Calculated properties

MgFeB14 (space group Imma) was studied in r²SCAN, where its CBM effective mass equals 0.54 m₀.
TiTaOx glass (Ti:Ta = 91:9) was studied in r²SCAN+rVV10 (remark: a learned potential made the glass), where its κ_min (Cahill-Pohl, 300 K) equals 1.1 W/m-K, its Cahill-Pohl lower limit to the thermal conductivity at high T equals 1.3 W/m-K, its longitudinal sound speed cL equals 5.80 km/s and its shear wave velocity equals 3.15 km/s.
La₃FeO₆ (space group Cmc2₁, #36) was studied in r²SCAN+U and HSE06, where its wavenumber of the highest-lying longitudinal polar phonon equals 644 cm⁻¹.
Within r²SCAN+U, ZnMnTi(PO₄)₃ (space group Cc, #9) is found to have a CBM effective mass of 2.30 m₀.
Within rVV10, PTe (space group I4/mmm, #139) is found to have a volume of 27 Å³/atom.
Eu(SeO₃)Cl (space group Pnma, #62) was studied in r²SCAN, where its Se–O nearest-neighbor distance equals 1.68 Å, its Eu–O nearest-neighbor distance equals 2.25 Å and its Eu–Cl nearest-neighbor distance equals 2.76 Å.
Within r²SCAN, spinel ZnCo₂S₄ is found to have a K0 of 117 GPa.
Within r²SCAN, Mg₃Ir₂PdIn₃ (space group P6̄2m, #189) is found to have a ħω_p of 4.91 eV, a Fermi velocity vF (rms) of 6.85 ×10⁵ m/s, a ρλ of 14.9 ×10⁻¹⁶ Ω m², a smallest intraband plasma frequency of 3.74 eV, an ωp,max of 5.40 eV and a ρλ product along the best axis of 13.2 ×10⁻¹⁶ Ω m².
Within r²SCAN+rVV10, K₂IrBr₄F₂ (space group C2/m, #12) is found to have an E(VB) − E(VB−1) in the spin channel of the valence-band maximum of 0.10 eV.
SiMgOx glass (Si:Mg = 82:18) was studied in r²SCAN+rVV10 (remark: a learned potential made the glass), where its average Born effective charge of Mg equals 1.99 e, its average Born effective charge of O equals -1.63 e and its average Born effective charge of Si equals 3.18 e.
Within DFT-LDA, V(Al)× (site 1 of 3) in Al₆PAs₅ (space group C2, #5) (48-atom cell) (remark: doubtful: the moment doesn't fit the electron count, so bands are partly filled on this k-mesh) is found to have a net μ_spin per cell of 2.482 Bohr magnetons and a maximum site-projected spin moment of 0.490 Bohr magnetons.
TiO(SeO₃) (space group P2₁2₁2₁, #19) was studied in DD-RSH-CAM with spin-orbit coupling, where its calculated minimum direct energy gap less the fundamental gap with the dielectric-dependent range-separated hybrid DD-RSH-CAM equals 0.40 eV.
La₂PdS₃ (space group C2/c, #15) was studied in r²SCAN+rVV10, where its electron effective mass at 11° from the c axis equals 0.19 m₀, its conduction-band effective mass 11° off the bc-plane normal equals 0.43 m₀ and its electron effective mass along b equals 0.76 m₀.
Within r²SCAN+SOC, TlSe-type InGaTe₂ (space group I4/mcm, #140) (remark: The undoped crystal's own electrons and holes change the coefficient by 10 μV/K or more up to 10²⁰ per cm³ at 300 K, up to 10²⁰ at 600 K and up to 10²⁰ at 900 K, and the second set's often at heavier doping and lower temperature too. Those values, of which some even have their sign reversed, hang on the overlap, and on giving electrons and holes the same relaxation time. r2SCAN can close a real gap. HSE06 gives these bands a gap of 0.05 eV) is found to have an intrinsic Seebeck coefficient at 300 K of -14 μV K⁻¹, an intrinsic Seebeck coefficient at 600 K of -25 μV K⁻¹ and an intrinsic Seebeck coefficient at 900 K of -37 μV K⁻¹.
Within PET-MAD-S 1.6+D3(BJ) (machine-learned potential), Sb2S2Se (space group R-3m) (-0.75% biaxial strain in the (0001) plane) (remark: without LO-TO splitting) is found to have a highest Γ-point phonon frequency of 288 cm⁻¹.
Within r²SCAN, Ba3Sr6Pt (space group R-3m) is found to have an electronic DOS at the Fermi energy of 0.71 per eV per atom.
Within r²SCAN, BiAlSbO₆ (space group P3̄1c, #163) is found to have a K0 of 163 GPa.
Within r²SCAN, K2BaSrI6 (space group C2/m) is found to have a volume of 46 Å³/atom.
Y₂ThUAs₄ (space group P2/m, #10) was studied in r²SCAN+rVV10, where its size of the spin moment per uranium atom with spin-orbit interaction included equals 2.26 Bohr magnetons.
Within r²SCAN+rVV10, C8H8Cl2CoN4 (space group I4122) is found to have a C–H nearest-neighbor distance of 1.08 Å, a C–N nearest-neighbor distance of 1.33 Å, a Co–N nearest-neighbor distance of 2.16 Å and a Co–Cl nearest-neighbor distance of 2.40 Å.
Within rVV10, SnGe₁₁ (space group C222, #21) (-1% biaxial strain in the (010) plane) is found to have a mean density of states in a window of roughly ±0.4 eV centred on EF of 0.051 states/eV per atom.
Within r²SCAN, LaNi₂Si (space group R3̄m, #166) is found to have a root-mean-square displacement of lanthanum along the c axis at 298 K of 0.098 Å, a 298 K rms displacement ⟨u_⊥c²⟩^(1/2) of lanthanum atoms of 0.103 Å, a root-mean-square displacement of nickel along the c axis at 298 K of 0.104 Å, a 298 K rms displacement ⟨u_⊥c²⟩^(1/2) of nickel atoms of 0.081 Å, a root-mean-square displacement of silicon along the c axis at 298 K of 0.107 Å and a 298 K rms displacement ⟨u_⊥c²⟩^(1/2) of silicon atoms of 0.078 Å.
Ce₂Re₂Si₂C (space group C2/m, #12) was studied in r²SCAN, where its partial DOS of Ce 5d states at EF per eV and Ce atom equals 0.43, its partial DOS of Ce 4f states at EF per eV and Ce atom equals 1.32, its partial DOS of Re 5d states at EF per eV and Re atom equals 0.56, its partial DOS of Si 3p states at EF per eV and Si atom equals 0.12 and its partial DOS of C 2p states at EF per eV and C atom equals 0.060.
Cu6OF11 (space group P1) was studied in r²SCAN shifted to the HSE06 gap, where its 589 nm refractive index for polarization 35° off the c-axis equals 2.32, its 589 nm refractive index for polarization 57° off the c-axis equals 2.51 and its refractive index at 589 nm for light polarized at 29° to a equals 2.73.